Computed values

Q: What does r2SCAN meta-GGA give for the Ba-Ag-Bi compound Ba$_5$Ag$_2$Bi (I4/mcm)?
A: The formation energy relative to the convex hull is 24 meV per atom, the cohesive energy is 2.77 eV/atom, the N(E$_F$) is 0.54 per eV per atom, the bare Sommerfeld coefficient is 10.24 mJ/(mol K²), the volumetric mass density is 5.59 g/cm³ and the formation energy E$_f$ calculated with spin–orbit coupling (SOC) is -0.484 eV/atom.

Q: What does r2SCAN meta-GGA give for bismuth indium oxide (Bi$_3$InO$_6$) (R$\bar{3}$)?
A: The constant-volume heat capacity at 50 K is 62 J/(mol K), the constant-volume heat capacity at 100 K is 119 J/(mol K), the constant-volume heat capacity at 200 K is 185 J/(mol K), the constant-volume heat capacity at 298 K is 214 J/(mol K), the constant-volume heat capacity at 600 K is 239 J/(mol K) and the constant-volume heat capacity at 1000 K is 246 J/(mol K).

Q: What does DFT (PBEsol) give for In2GaAlSb4 (P-4m2)?
A: The lowest optical-branch frequency at the BZ center (negative for an imaginary mode) is 38.71 cm-1, the mean linear thermal expansivity at 300 K is 5.392 10⁻⁶/K, the mode-averaged Grüneisen parameter at T = 300 K is 0.615, the isobaric heat capacity at 300 K is 190.72 J/(mol K) and the entropy (298.15 K) is 322.00 J/(mol K).

Task: estimate the r2SCAN meta-GGA result for Cr$_2$Nb$_4$Ge$_3$C$_3$ (C2/c).
Answer: formation energy relative to the convex hull 38 meV per atom, cohesive energy 5.99 eV/atom, N(E$_F$) 0.44 per eV per atom, bare Sommerfeld coefficient 12.5 mJ/(mol K²) and volumetric mass density 7.50 g/cm³